PBEsol run on Ni2CuAl (Pmmm, orthorhombic) finished: frequency of the lowest Γ-point optical mode (negative values denote imaginary frequencies) = 178.7 cm^-1, αV/3 (300 K) = 11.41 ppm/K, overall Grueneisen parameter (T = 300 K) = 1.869, heat capacity at constant pressure (300 K) = 93.00 J/(mol K), S(298.15 K) = 108.24 J/(mol K)
r2SCAN+rVV10, harmonic run on AlPSe2S2 (C2, monoclinic) (remark: relaxed again to a c axis 19% shorter than its try's) finished: band-edge frequency ratio f_upper/f_lower of the first phononic bandgap calculated with r2SCAN (1 if no gap exists) = 1.17, ZPVE (r²SCAN) = 45.9 meV per atom, vibrational entropy S_vib at 298 K (r2SCAN) = 184.8 J/(mol K)
r2SCAN+U run on quadruple perovskite CaCu3Mn4O12 (Im-3) finished: 50 K vibrational entropy = 8 J/(mol K), 100 K vibrational entropy = 54 J/(mol K), 200 K vibrational entropy = 190 J/(mol K), 298 K vibrational entropy = 322 J/(mol K), 600 K vibrational entropy = 616 J/(mol K), 1000 K vibrational entropy = 858 J/(mol K)
PBEsol+DMFT run on Co5Al4Si (P4/mmm, tetragonal) finished: Sommerfeld coefficient γ = 23.56 mJ/(mol K²)
r2SCAN+rVV10 run on FrBaSbS4 (P2_1/m, monoclinic) finished: 50 K vibrational entropy = 62.3 J/(mol K), 100 K vibrational entropy = 129.5 J/(mol K), 200 K vibrational entropy = 224.0 J/(mol K), 298 K vibrational entropy = 287.0 J/(mol K), 600 K vibrational entropy = 404.6 J/(mol K), 1000 K vibrational entropy = 492.8 J/(mol K)
PBEsol+DMFT run on Ni4Au2Cu3 (C2/m, monoclinic) finished: Sommerfeld coefficient γ = 42.120 mJ/(mol K²)
r2SCAN run on LiCu5F12 (Cmmm, orthorhombic) finished: energy above the convex hull = 17 meV per atom, cohesive energy per atom = 3.70 eV per atom, density of states at the Fermi level = 0.29 per eV per atom, Sommerfeld constant without mass enhancement = 12.2 mJ/(mol K²), theoretical density = 4.57 g cm⁻³
r2SCAN run on MoFeSi (F-43m, cubic) finished: 50 K vibrational entropy = 1.8 J/(mol K), 100 K vibrational entropy = 11.4 J/(mol K), 200 K vibrational entropy = 39.0 J/(mol K), 298 K vibrational entropy = 62.7 J/(mol K), 600 K vibrational entropy = 110.7 J/(mol K), 1000 K vibrational entropy = 147.9 J/(mol K)
r2SCAN run on Ir4PtIn5 (P4/mmm, tetragonal) finished: energy above the convex hull = 88 meV per atom, cohesive energy per atom = 4.84 eV per atom, density of states at the Fermi level = 0.29 per eV per atom, Sommerfeld constant without mass enhancement = 6.8 mJ/(mol K²), theoretical density = 15.09 g cm⁻³, heat of formation with spin-orbit effects included = -0.192 eV per atom
r2SCAN+U run on Ba2CrO4 (P2_1/c, monoclinic) finished: heat capacity at constant volume (50 K) = 44.1 J/(mol K), heat capacity at constant volume (100 K) = 86.8 J/(mol K), heat capacity at constant volume (200 K) = 126.0 J/(mol K), heat capacity at constant volume (298 K) = 144.9 J/(mol K), heat capacity at constant volume (600 K) = 165.2 J/(mol K), heat capacity at constant volume (1000 K) = 170.8 J/(mol K)
r2SCAN run on Li4Cu2GaGe (P-4m2) finished: energy above the convex hull = 6 meV per atom, cohesive energy per atom = 2.89 eV per atom, density of states at the Fermi level = 0.26 per eV per atom, Sommerfeld constant without mass enhancement = 4.96 mJ/(mol K²), theoretical density = 4.73 g cm⁻³
PBEsol+DMFT run on Ti3Fe2Co (Cm, monoclinic) finished: Sommerfeld coefficient γ = 51.168 mJ/(mol K²)